Simulation summary

Task: estimate the DFT-r2SCAN result for TiSi2O6 in C2/m, monoclinic.
Answer: unit cell volume 874.1 Å³ and number of formula units Z 8

Q: What does DFT-r2SCAN give for Cu2SbTe in P-6m2, hexagonal?
A: The unit cell volume is 79.79 Å³, the number of formula units Z is 1 and the volume per atom is 19.95 Å³.